When CrMnTlSe$_3$ in P2$_1$/m, monoclinic is calculated with r²SCAN, the formation energy relative to the convex hull is 18 meV atom⁻¹, the cohesive energy (E$_{coh}$) is 3.51 eV per atom, the theoretical density is 6.20 g/cm3 and the ΔE$_f$ with SOC is -0.758 eV per atom.

When Ba3ZnO4 in R-3c is calculated with r²SCAN, the formation energy relative to the convex hull is 27 meV atom⁻¹, the cohesive energy (E$_{coh}$) is 4.87 eV per atom and the theoretical density is 6.03 g/cm3.

When PaBaLi$_2$F$_8$ in I-4, tetragonal is calculated with r²SCAN, the formation energy relative to the convex hull is 24 meV atom⁻¹, the cohesive energy (E$_{coh}$) is 5.39 eV per atom, the theoretical density is 5.18 g/cm3 and the ΔE$_f$ with SOC is -3.835 eV per atom.

We ran r2SCAN+rVV10 on Pb$_2$Cs$_2$Se$_3$ in C2/c, monoclinic and found that its formation energy relative to the convex hull is 1 meV atom⁻¹, its cohesive energy (E$_{coh}$) is 3.25 eV per atom, its theoretical density is 5.98 g/cm3 and its ΔE$_f$ with SOC is -0.940 eV per atom.

We ran r²SCAN on Ta$_2$BaNa$_2$O$_7$ in I4/mmm, tetragonal and found that its formation energy relative to the convex hull is 27 meV atom⁻¹, its cohesive energy (E$_{coh}$) is 6.27 eV per atom, its theoretical density is 6.66 g/cm3 and its ΔE$_f$ with SOC is -2.935 eV per atom.

When Eu$_2$BaF$_8$ in C2/m, monoclinic is calculated with r²SCAN, the formation energy relative to the convex hull is 0.0 meV atom⁻¹, the cohesive energy (E$_{coh}$) is 5.29 eV per atom and the theoretical density is 6.10 g/cm3.

When VPbKCl$_6$ in P312, trigonal is calculated with r2SCAN+U+rVV10, the formation energy relative to the convex hull is 48 meV atom⁻¹, the theoretical density is 3.21 g/cm3 and the ΔE$_f$ with SOC is -1.562 eV per atom.

When NiCa$_2$SbO$_6$ in P-1, triclinic is calculated with r2SCAN+U, the formation energy relative to the convex hull is 44 meV atom⁻¹, the theoretical density is 5.20 g/cm3 and the ΔE$_f$ with SOC is -2.224 eV per atom.

When Co$_2$K$_3$O$_4$ in C2/c, monoclinic is calculated with r2SCAN+U, the formation energy relative to the convex hull is 12 meV atom⁻¹ and the theoretical density is 3.38 g/cm3.

When K2GeSeS2 in P-1 is calculated with r2SCAN+rVV10, the formation energy relative to the convex hull is 2 meV atom⁻¹, the cohesive energy (E$_{coh}$) is 3.54 eV per atom and the theoretical density is 2.84 g/cm3.

When SnPb$_5$S$_6$ in C2/m, monoclinic is calculated with r2SCAN+rVV10, the formation energy relative to the convex hull is 19 meV atom⁻¹, the cohesive energy (E$_{coh}$) is 3.75 eV per atom, the theoretical density is 7.20 g/cm3 and the ΔE$_f$ with SOC is -0.529 eV per atom.

When K2Ni3S4 in Fddd is calculated with r²SCAN, the formation energy relative to the convex hull is 0.0 meV atom⁻¹, the cohesive energy (E$_{coh}$) is 3.92 eV per atom and the theoretical density is 3.38 g/cm3.

We ran r2SCAN+U on TiUF$_7$ in P2$_1$, monoclinic and found that its formation energy relative to the convex hull is 0.0 meV atom⁻¹ and its theoretical density is 5.02 g/cm3.

We ran r2SCAN+rVV10 on chromium antimony triselenide in P2$_1$/m, monoclinic and found that its formation energy relative to the convex hull is 46 meV atom⁻¹, its cohesive energy (E$_{coh}$) is 3.47 eV per atom, its theoretical density is 5.63 g/cm3 and its ΔE$_f$ with SOC is -0.535 eV per atom.

When PuTl$_5$Se$_4$ in C2/m, monoclinic is calculated with r2SCAN+rVV10, the formation energy relative to the convex hull is 16 meV atom⁻¹, the cohesive energy (E$_{coh}$) is 3.42 eV per atom, the theoretical density is 8.54 g/cm3 and the ΔE$_f$ with SOC is -0.734 eV per atom.

We ran r²SCAN on YFr$_3$F$_7$ in Cm, monoclinic and found that its formation energy relative to the convex hull is 19 meV atom⁻¹, its theoretical density is 5.63 g/cm3 and its ΔE$_f$ with SOC is -3.200 eV per atom.

When ordered CdBr$_{1.5}$Cl$_{0.5}$ in Pm, monoclinic is calculated with r2SCAN+rVV10, the formation energy relative to the convex hull is 3 meV atom⁻¹, the cohesive energy (E$_{coh}$) is 2.54 eV per atom and the theoretical density is 4.97 g/cm3.

When ZnYSbO in P4/nmm, tetragonal is calculated with r²SCAN, the formation energy relative to the convex hull is 13 meV atom⁻¹, the cohesive energy (E$_{coh}$) is 4.61 eV per atom, the theoretical density is 6.22 g/cm3 and the ΔE$_f$ with SOC is -1.864 eV per atom.

We ran r²SCAN on Cu$_4$Y$_4$K$_2$S$_9$ in C2/m, monoclinic and found that its formation energy relative to the convex hull is 4 meV atom⁻¹, its cohesive energy (E$_{coh}$) is 4.83 eV per atom and its theoretical density is 4.02 g/cm3.

When AuRbF$_2$ in P6$_3$/mmc, hexagonal is calculated with r²SCAN, the formation energy relative to the convex hull is 105 meV atom⁻¹, the cohesive energy (E$_{coh}$) is 3.31 eV per atom, the theoretical density is 5.15 g/cm3 and the ΔE$_f$ with SOC is -1.817 eV per atom.

When CuMn$_2$P$_3$O$_{12}$ in P-1, triclinic is calculated with r2SCAN+U, the formation energy relative to the convex hull is 50 meV atom⁻¹ and the theoretical density is 3.66 g/cm3.

We ran r2SCAN+rVV10 on AlBiS$_3$ in P2$_1$/c, monoclinic and found that its formation energy relative to the convex hull is 51 meV atom⁻¹, its cohesive energy (E$_{coh}$) is 3.91 eV per atom, its theoretical density is 4.67 g/cm3 and its ΔE$_f$ with SOC is -0.747 eV per atom.

We ran r²SCAN on Na2SrHgF8 in P2/m and found that its formation energy relative to the convex hull is 51 meV atom⁻¹, its cohesive energy (E$_{coh}$) is 3.41 eV per atom, its theoretical density is 4.76 g/cm3 and its ΔE$_f$ with SOC is -2.467 eV per atom.

When Li8PuO6 in R-3 is calculated with r2SCAN+U, the formation energy relative to the convex hull is 18 meV atom⁻¹ and the theoretical density is 4.57 g/cm3. As measured, it has a density of 4.42 g/cm³ (hexagonal).